First-principles data

crystal	symmetry	theory	result
Ga2ZnPdBa	I-4m2, #119	r²SCAN	unit cell volume (10 atoms) 218.3 Å³; volume per atom 21.83 Å³
Ag2CuAl2	R-3m	EAM (force field)	unit cell volume (hexagonal axes, 15 atoms) 238.4 Å³; volume per atom 15.89 Å³
Ga2Cu2TeS3	C2, #5	r2SCAN+rVV10	unit cell volume 325.1 Å³; number of atoms in the cell 16
beta-MnO2	P42/mnm	MACE-MPA-0 (machine-learned potential)	unit cell volume 58.69 Å³; number of formula units Z 2; volume per atom 9.781 Å³
GaB4P4Sb	I-4, #82	r2SCAN+rVV10+SOC	unit cell volume (Z = 2) 283.9 Å³
Ni2Co3Nb	P4/mmm, #123	PBEsol	unit cell volume 69.26 Å³; number of formula units Z 1; volume per atom 11.54 Å³
Te	Pm-3m	r²SCAN	unit cell volume 32.18 Å³; number of atoms in the cell 1
GeAs4STe6	P-3m1	SCAN+rVV10	unit cell volume 316.8 Å³; number of formula units Z 1
galena (lead sulphide)	-	CHGNet 0.3.0 (machine-learned potential)	unit cell volume 217.2 Å³; number of formula units Z 4; volume per atom 27.16 Å³
AgZnSr2P2	P-6m2, #187	r2SCAN-L	unit cell volume 138.9 Å³; number of formula units Z 1
CsBaI3	Pnma	WC	unit cell volume 947.9 Å³; number of atoms in the cell 20; volume per atom 47.40 Å³
Ti6Cd2P	P-62m	PET-OMat-S (machine-learned potential)	unit cell volume 158.4 Å³; number of formula units Z 1
CuRh2Hf	P4/mmm, #123	LDA	unit cell volume 56.20 Å³; number of atoms in the cell 4
Mn3O2F6	C2/m	r2SCAN+U	unit cell volume 245.7 Å³; number of formula units Z 2
SnPb	Pmma, #51	PET-OMAD-S (machine-learned potential)	unit cell volume (4 atoms) 151.9 Å³
InRhSb2	P63/mmc, #194	r2SCAN+rVV10	unit cell volume (8 atoms) 189.6 Å³
silver monoxide (AgO)	P42/mmc, #131	HSE06	unit cell volume 58.36 Å³; number of atoms in the cell 4; volume per atom 14.59 Å³
MoCrSi2	P21	PET-OMat-S (machine-learned potential)	unit cell volume 107.2 Å³; number of atoms in the cell 8; volume per atom 13.40 Å³
tetragonal PbTiO3	P4mm	PET-MAD-S 1.6 (machine-learned potential)	unit cell volume 65.36 Å³; number of atoms in the cell 5; volume per atom 13.07 Å³
IrNi3Y4	Pmm2, #25	r²SCAN	unit cell volume (Z = 1) 164.1 Å³
Ni2Fe6As3P	Pm, #6	PBEsol	unit cell volume (12 atoms) 139.0 Å³; volume per atom 11.58 Å³
ReCa2LiO6	Fm-3m, #225	PBEsol	unit cell volume (Z = 4) 443.9 Å³
PdCaGe	P21/c, #14	PET-MAD-S 1.6 (machine-learned potential)	unit cell volume (Z = 4) 246.2 Å³
Al5Ni	P-3m1, #164	HSE06	unit cell volume (6 atoms) 89.66 Å³
GaCuSeS	Cc, #9	MS-B86bl	unit cell volume 327.7 Å³; number of formula units Z 4
rhombohedral bismuth triselenide	R-3m, #166	PBE+D3(BJ)	unit cell volume (hexagonal axes, Z = 3) 422.9 Å³; volume per atom 28.20 Å³
Nb4Ir3P8	P-4m2	PET-OMat-S (machine-learned potential)	unit cell volume (15 atoms) 234.2 Å³
Pt3Hf2Sc	P4/mmm, #123	PBEsol	unit cell volume 106.7 Å³; number of atoms in the cell 6
BiSrRb	P4/nmm, #129	WC	unit cell volume 279.8 Å³; number of formula units Z 2; volume per atom 46.63 Å³
GaAuNb	P63/mmc, #194	SCAN	unit cell volume (6 atoms) 98.53 Å³
Lu3YSb2Te2	Cm, #8	r²SCAN	unit cell volume (16 atoms) 452.1 Å³
Mg6P2SbAs	C2/m, #12	PBE+D3(BJ)	unit cell volume 457.1 Å³; number of formula units Z 2